{"formula": "Sr2Ir4InSn3", "sg": "P-4m2", "xc": "r2SCAN meta-GGA", "width of the hyperbolic frequency range [eV]": 0.00, "average interband contribution to Im(ε) in the 800–2500 nm range": 39}
{"formula": "Sr6InRu2O12", "sg": "C2/m", "xc": "r2SCAN meta-GGA", "average volume per atom [Å^3/atom]": 14}